Calculations on A15 PbNb<sub>3</sub> with LDA yield a cell volume V of 147.6 Å³, a number of formula units Z of 2 and a volume per atom of 18.46 Å³.
Calculations on NaLiLa2Hf4O12 (P1) with MACE-MPA-0 (machine-learned potential) yield a unit cell volume (20 atoms) of 265.4 Å³.
Calculations on Li3PSe4 (I-42m) with vdW-DF3-opt1 yield a cell volume V (16 atoms) of 360.0 Å³.
Calculations on La<sub>2</sub>SeSPo (No. 8) with PBEsol yield a cell volume V of 311.8 Å³ and a number of atoms in the cell of 10.